According to rev-vdW-DF2, AlSn2Cl7 [P31m] has a total magnetic moment of 0.00 μB/formula unit. According to r²SCAN+U, TaTiAlO6 [P4_2nm, No. 102] has a total magnetic moment of 0.00 μB/formula unit. According to GGA-PBE, Ru2Sc4CsTe [Cmcm, No. 63] has a total magnetic moment of 0.00 μB/formula unit. According to r²SCAN+U, CrFe2Cl6 [Pnnm, No. 58] has a total magnetic moment of 0.00 μB/formula unit.